1. rhombohedral Ga5MgP4 (R3m): DFT-LDA volume of the conventional unit cell (hexagonal axes, Z = 3) 626.7 Å³